First-principles data

According to r2SCAN, AcGeF7 (P21/m) has a number of 4p electrons per germanium atom in filled states of 0.7, an occupied Ge 4p band center relative to the valence band maximum of -3.79 eV, a number of 2p electrons per fluorine atom in filled states of 5.6 and an occupied F 2p band center relative to the valence band maximum of -1.44 eV. At the r2SCAN+rVV10 level, C22H36N2O8S2 (P-1) shows a number of 2p electrons per nitrogen atom in filled states of 3.9, an occupied N 2p band center relative to the valence band maximum of -7.28 eV, a number of 3p electrons per sulfur atom in filled states of 1.5 and an occupied S 3p band center relative to the valence band maximum of -6.74 eV. At the r2SCAN+rVV10 level, FeOTe (Pmma) shows a number of 5p electrons per tellurium atom in filled states of 4.0 and a normalized first moment of the occupied Te 5p projected density of states about EF of -3.54 eV. At the r2SCAN level, Ga3InSr (Cmcm) shows a number of 4p electrons per gallium atom in filled states of 2.4 and a normalized first moment of the occupied Ga 4p projected density of states about EF of -2.88 eV. According to r2SCAN+U, InCoNaF6 (P-31c) has a number of 2p electrons per fluorine atom in filled states of 5.6 and an occupied F 2p band center relative to the valence band maximum of -3.57 eV. At the r2SCAN level, Sn2GaIn6 (C2/m) shows a number of 4p electrons per gallium atom in filled states of 1.8, a normalized first moment of the occupied Ga 4p projected density of states about EF of -3.77 eV, a number of 5s electrons per tin atom in filled states of 1.5, a normalized first moment of the occupied Sn 5s projected density of states about EF of -6.57 eV, a number of 5p electrons per tin atom in filled states of 2.3 and a normalized first moment of the occupied Sn 5p projected density of states about EF of -3.16 eV. At the r2SCAN+rVV10 level, Cs5As2Br2 (Cmce) shows a number of 4p electrons per bromine atom in filled states of 5.8 and an occupied Br 4p band center relative to the valence band maximum of -4.21 eV. According to r2SCAN, AlIrCeH2 (P63/mmc) has a number of 3p electrons per aluminum atom in filled states of 1.9, a normalized first moment of the occupied Al 3p projected density of states about EF of -2.68 eV, a number of 1s electrons per hydrogen atom in filled states of 1.1 and a normalized first moment of the occupied H 1s projected density of states about EF of -5.97 eV. According to r2SCAN, RhNi2Sc8 (C2/m) has a number of 3d electrons per scandium atom in filled states of 1.9, a normalized first moment of the occupied Sc 3d projected density of states about EF of -1.37 eV, a number of 3d electrons per nickel atom in filled states of 8.8, a normalized first moment of the occupied Ni 3d projected density of states about EF of -2.06 eV, a number of 4d electrons per rhodium atom in filled states of 8.4 and a normalized first moment of the occupied Rh 4d projected density of states about EF of -2.90 eV. At the r2SCAN+rVV10 level, PbRbPS4 (Pnma) shows a number of 4p electrons per rubidium atom in filled states of 6.0, an occupied Rb 4p band center relative to the valence band maximum of -10.07 eV, a number of 6s electrons per lead atom in filled states of 2.0, an occupied Pb 6s band center relative to the valence band maximum of -6.40 eV, a number of 6p electrons per lead atom in filled states of 1.4 and a number of 3p electrons per phosphorus atom in filled states of 2.8. At the r2SCAN level, MnGeO (Cm) shows a number of 2p electrons per oxygen atom in filled states of 5.1 and a normalized first moment of the occupied O 2p projected density of states about EF of -5.15 eV. According to r2SCAN, Ga2TaZr (Pnma) has a number of 4d electrons per zirconium atom in filled states of 3.1, a normalized first moment of the occupied Zr 4d projected density of states about EF of -1.85 eV, a number of 5d electrons per tantalum atom in filled states of 4.0, a normalized first moment of the occupied Ta 5d projected density of states about EF of -1.66 eV, a number of 4s electrons per gallium atom in filled states of 1.0 and a normalized first moment of the occupied Ga 4s projected density of states about EF of -6.92 eV. At the r2SCAN level, Y2PdPt (P4/mmm) shows a number of 4d electrons per yttrium atom in filled states of 2.0, a normalized first moment of the occupied Y 4d projected density of states about EF of -2.78 eV, a number of 4d electrons per palladium atom in filled states of 9.3, a normalized first moment of the occupied Pd 4d projected density of states about EF of -3.42 eV, a number of 5d electrons per platinum atom in filled states of 9.0 and a normalized first moment of the occupied Pt 5d projected density of states about EF of -3.55 eV. According to r2SCAN, RuCu5Zn6 (Immm) has a number of 4d electrons per ruthenium atom in filled states of 8.1, a normalized first moment of the occupied Ru 4d projected density of states about EF of -2.05 eV, a number of 3d electrons per copper atom in filled states of 9.8, a normalized first moment of the occupied Cu 3d projected density of states about EF of -3.40 eV, a number of 3d electrons per zinc atom in filled states of 10 and a normalized first moment of the occupied Zn 3d projected density of states about EF of -7.62 eV. At the r2SCAN level, AlGa4Ba4 (P42/n) shows a number of 3p electrons per aluminum atom in filled states of 2.4 and a normalized first moment of the occupied Al 3p projected density of states about EF of -2.72 eV. At the r2SCAN+rVV10 level, C18H24CuN6O10 (P-1) shows a number of 2p electrons per carbon atom in filled states of 2.6, an occupied C 2p band center relative to the valence band maximum of -5.25 eV, a number of 2p electrons per oxygen atom in filled states of 4.9 and an occupied O 2p band center relative to the valence band maximum of -3.83 eV. At the r2SCAN level, Na2PdPb (C2/m) shows a number of 4d electrons per palladium atom in filled states of 9.4, a normalized first moment of the occupied Pd 4d projected density of states about EF of -2.57 eV, a number of 6s electrons per lead atom in filled states of 1.7, a normalized first moment of the occupied Pb 6s projected density of states about EF of -8.77 eV, a number of 6p electrons per lead atom in filled states of 3.2 and a normalized first moment of the occupied Pb 6p projected density of states about EF of -1.89 eV. According to r2SCAN, SnSrBaGe (Amm2) has a number of 4s electrons per germanium atom in filled states of 1.6, a normalized first moment of the occupied Ge 4s projected density of states about EF of -8.15 eV, a number of 4p electrons per germanium atom in filled states of 3.6 and a normalized first moment of the occupied Ge 4p projected density of states about EF of -2.01 eV. According to r2SCAN, Au7Cu5 (C2/m) has a number of 3d electrons per copper atom in filled states of 9.8, a normalized first moment of the occupied Cu 3d projected density of states about EF of -2.53 eV, a number of 5d electrons per gold atom in filled states of 9.8 and a normalized first moment of the occupied Au 5d projected density of states about EF of -4.64 eV. According to r2SCAN, Co2EuP2 (I4/mmm) has a number of 5d electrons per europium atom in filled states of 1.9, a number of 4f electrons per europium atom in filled states of 6.8, a normalized first moment of the occupied Eu 4f projected density of states about EF of -0.53 eV, a number of 3d electrons per cobalt atom in filled states of 8.0, a normalized first moment of the occupied Co 3d projected density of states about EF of -2.32 eV and a number of 3p electrons per phosphorus atom in filled states of 3.6. At the r2SCAN level, Ga2CoFe (P4/mmm) shows a number of 3d electrons per iron atom in filled states of 6.9, a normalized first moment of the occupied Fe 3d projected density of states about EF of -2.42 eV, a number of 3d electrons per cobalt atom in filled states of 8.0, a normalized first moment of the occupied Co 3d projected density of states about EF of -1.96 eV, a number of 4s electrons per gallium atom in filled states of 1.1 and a normalized first moment of the occupied Ga 4s projected density of states about EF of -7.76 eV. At the r2SCAN+rVV10 level, C14H17N3O5 (P-1) shows a number of 2p electrons per nitrogen atom in filled states of 3.8 and an occupied N 2p band center relative to the valence band maximum of -5.19 eV. According to r2SCAN+U, KCuHfF7 (Cmcm) has a number of 3p electrons per potassium atom in filled states of 6.0, an occupied K 3p band center relative to the valence band maximum of -10.11 eV, a number of 3d electrons per copper atom in filled states of 9.1, an occupied Cu 3d band center relative to the valence band maximum of -2.44 eV, a number of 5d electrons per hafnium atom in filled states of 1.4 and an occupied Hf 5d band center relative to the valence band maximum of -3.88 eV. At the r2SCAN level, MgPtIrO6 (P-31c) shows a number of 5d electrons per platinum atom in filled states of 7.5, an occupied Pt 5d band center relative to the valence band maximum of -4.10 eV, a number of 5d electrons per iridium atom in filled states of 6.2, an occupied Ir 5d band center relative to the valence band maximum of -4.89 eV, a number of 2p electrons per oxygen atom in filled states of 4.9 and an occupied O 2p band center relative to the valence band maximum of -3.85 eV. At the r2SCAN+rVV10 level, Pb7Sb8S19 (C2/c) shows a number of 6s electrons per lead atom in filled states of 1.9, an occupied Pb 6s band center relative to the valence band maximum of -6.89 eV, a number of 6p electrons per lead atom in filled states of 1.5, a number of 5s electrons per antimony atom in filled states of 1.8, an occupied Sb 5s band center relative to the valence band maximum of -8.40 eV and a number of 5p electrons per antimony atom in filled states of 2.4. At the r2SCAN level, AlInCu2Se4 (I-4) shows a number of 3d electrons per copper atom in filled states of 9.8, an occupied Cu 3d band center relative to the valence band maximum of -1.61 eV, a number of 5s electrons per indium atom in filled states of 1.0, an occupied In 5s band center relative to the valence band maximum of -6.62 eV, a number of 5p electrons per indium atom in filled states of 1.5 and a number of 3p electrons per aluminum atom in filled states of 1.6. According to r2SCAN+rVV10, ZnICl (Cmmm) has a number of 3d electrons per zinc atom in filled states of 10, an occupied Zn 3d band center relative to the valence band maximum of -5.95 eV, a number of 5p electrons per iodine atom in filled states of 5.5, an occupied I 5p band center relative to the valence band maximum of -1.37 eV, a number of 3p electrons per chlorine atom in filled states of 5.6 and an occupied Cl 3p band center relative to the valence band maximum of -2.52 eV. According to r2SCAN, VTi3C3 (Cmcm) has a number of 3d electrons per titanium atom in filled states of 2.8, a normalized first moment of the occupied Ti 3d projected density of states about EF of -2.81 eV, a number of 3d electrons per vanadium atom in filled states of 3.7, a normalized first moment of the occupied V 3d projected density of states about EF of -2.20 eV, a number of 2p electrons per carbon atom in filled states of 3.4 and a normalized first moment of the occupied C 2p projected density of states about EF of -3.47 eV. According to r2SCAN, Co4Zn9 (I-43m) has a number of 3d electrons per cobalt atom in filled states of 8.0, a normalized first moment of the occupied Co 3d projected density of states about EF of -2.39 eV, a number of 3d electrons per zinc atom in filled states of 10 and a normalized first moment of the occupied Zn 3d projected density of states about EF of -7.59 eV. At the r2SCAN+rVV10 level, Sn3K4Se8 (Ccce) shows a number of 3p electrons per potassium atom in filled states of 6.0, an occupied K 3p band center relative to the valence band maximum of -13.07 eV, a number of 5s electrons per tin atom in filled states of 1.3, an occupied Sn 5s band center relative to the valence band maximum of -7.45 eV, a number of 5p electrons per tin atom in filled states of 2.0 and a number of 4p electrons per selenium atom in filled states of 4.7. According to r2SCAN+rVV10, C29H35NO6 (P1) has a number of 2p electrons per nitrogen atom in filled states of 3.3 and an occupied N 2p band center relative to the valence band maximum of -5.43 eV. According to r2SCAN, KOCN (R3m) has a number of 2p electrons per nitrogen atom in filled states of 3.9 and an occupied N 2p band center relative to the valence band maximum of -1.52 eV.